Calculated properties

ZrTa2Zn (space group P4/mmm) / DFT-r2SCAN / conventional cell volume: 145.7 Å³ / number of atoms in the cell: 8
Sc7Al24SbN32 (space group Cmm2) / r²SCANh / unit cell volume (128 atoms): 1457 Å³
Ag₅Cr (space group No. 12) / DFT-r2SCAN / conventional cell volume: 206.2 Å³ / number of formula units Z: 2
SnSeS (space group P-3m1) / rev-vdW-DF2 / volume of the conventional unit cell: 295.3 Å³ / number of atoms in the cell: 12 / volume per atom: 24.61 Å³
aluminum vanadate (space group No. 227) / DFT-r2SCAN / unit cell volume: 525.2 Å³ / number of formula units Z: 8
iron tetrachloride (space group No. 121) / r²SCAN+D3(BJ) / conventional cell volume (10 atoms): 257.5 Å³
Ga₃AlMn₃YO₁₂ (space group No. 148) / SevenNet-0 (machine-learned potential) (remark: not the ground state) / unit cell volume (hexagonal axes): 608.9 Å³ / number of atoms in the cell: 60
Ca2MgAsSb (space group Cmc21) / DFT-HSE06 / unit cell volume (Z = 4): 560.7 Å³ / volume per atom: 28.04 Å³
V₄SrO₁₀ (space group No. 2) / r²SCAN+rVV10 / conventional cell volume (30 atoms): 378.0 Å³
TaMoTe4 (space group P-6m2) / rev-vdW-DF2 / cell volume (Z = 1): 156.4 Å³
Mo₂Ti (space group No. 227) / HSEsol / unit-cell volume (24 atoms): 389.0 Å³ / volume per atom: 16.21 Å³
SrLiAs (space group P63/mmc) / r²SCAN+rVV10 / volume of the unit cell (Z = 2): 141.4 Å³
La₂RbPS₂ (space group No. 164) / r²SCAN+rVV10 / volume of the unit cell: 176.9 Å³ / number of formula units Z: 1
Ni₄PtFeMn₂ (space group No. 25) / DFT-PBEsol / cell volume V (8 atoms): 91.59 Å³
Mg₄HgCdS₆ (space group No. 156) / PET-OMat-S (machine-learned potential) / volume of the unit cell: 290.9 Å³ / number of atoms in the cell: 12
Ga₂SiHSe₂ (space group No. 164) / r²SCAN+rVV10 / unit cell volume: 263.6 Å³ / number of atoms in the cell: 12